HSE06 gives In2BiSe (P4/mmm) an elastic constant C13 of 20.37 GPa, an elastic constant C33 of 119.2 GPa, an elastic constant C44 of 19.55 GPa, a Poisson's ratio (Hill average) of 0.285, a longitudinal speed of sound in a polycrystal of 3.367 km/s and a transverse speed of sound in a polycrystal of 1.845 km/s. PBEsol gives CuAgZnGeS4 (I-4) an elastic constant C13 of 67.08 GPa, an elastic constant C33 of 102.8 GPa, an elastic constant C44 of 38.24 GPa, a Poisson's ratio (Hill average) of 0.342, a longitudinal speed of sound in a polycrystal of 4.960 km/s and a transverse speed of sound in a polycrystal of 2.430 km/s. r2SCAN+rVV10 gives Au2WS4 (I-42m) an elastic constant C13 of 15.80 GPa, an elastic constant C33 of 27.91 GPa, an elastic constant C44 of 14.55 GPa and a Poisson's ratio (Hill average) of 0.243. PBEsol predicts that ScAgS2 (P3m1) has an elastic constant C13 of 65.03 GPa, an elastic constant C33 of 125.9 GPa, an elastic constant C44 of 12.72 GPa, a Poisson's ratio (Hill average) of 0.381, a longitudinal speed of sound in a polycrystal of 4.899 km/s and a transverse speed of sound in a polycrystal of 2.150 km/s. LDA predicts that RbScTe2 (P63/mmc) has an elastic constant C13 of 24.09 GPa, an elastic constant C33 of 66.71 GPa, an elastic constant C44 of 24.79 GPa, a Poisson's ratio (Hill average) of 0.260, a longitudinal speed of sound in a polycrystal of 3.566 km/s and a transverse speed of sound in a polycrystal of 2.032 km/s. PBEsol predicts that MgPt2Al (P4/mmm) has an elastic constant C13 of 131.6 GPa, an elastic constant C33 of 220.4 GPa, an elastic constant C44 of 82.61 GPa, a Poisson's ratio (Hill average) of 0.312, a longitudinal speed of sound in a polycrystal of 4.518 km/s and a transverse speed of sound in a polycrystal of 2.359 km/s. LDA gives InGaS2 (R3m) an elastic constant C13 of 17.27 GPa, an elastic constant C33 of 43.98 GPa, an elastic constant C44 of 13.99 GPa and a Poisson's ratio (Hill average) of 0.259. PBEsol predicts that AlMnPd6 (P4/mmm) has an elastic constant C13 of 162.8 GPa, an elastic constant C33 of 236.2 GPa, an elastic constant C44 of 94.24 GPa, a largest spin moment on one atom of 3.794 μB, a Poisson's ratio (Hill average) of 0.351 and a longitudinal speed of sound in a polycrystal of 5.079 km/s. PBEsol predicts that Mo2Ru3Ni (P-6m2) has an elastic constant C13 of 186.5 GPa, an elastic constant C33 of 504.4 GPa, an elastic constant C44 of 111.7 GPa, a largest spin moment on one atom of 0.133 μB, a Poisson's ratio (Hill average) of 0.318 and a longitudinal speed of sound in a polycrystal of 6.272 km/s. PBEsol gives LiPtPd2 (P4/mmm) (in the MgPtPd2 lattice) an elastic constant C13 of 98.16 GPa, an elastic constant C33 of 166.2 GPa, an elastic constant C44 of 72.15 GPa, a Poisson's ratio (Hill average) of 0.309, a longitudinal speed of sound in a polycrystal of 3.949 km/s and a transverse speed of sound in a polycrystal of 2.078 km/s. PBEsol gives Cs3Rb2AgSb2 (R-3m) an elastic constant C13 of 4.20 GPa, an elastic constant C33 of 36.05 GPa, an elastic constant C44 of 3.86 GPa, a Poisson's ratio (Hill average) of 0.299, a longitudinal speed of sound in a polycrystal of 2.276 km/s and a transverse speed of sound in a polycrystal of 1.218 km/s. HSE06 predicts that BaZrWO6 (P312) has an elastic constant C13 of 46.61 GPa, an elastic constant C33 of 92.77 GPa, an elastic constant C44 of 28.52 GPa, a Poisson's ratio (Hill average) of 0.323, a longitudinal speed of sound in a polycrystal of 4.883 km/s and a transverse speed of sound in a polycrystal of 2.498 km/s.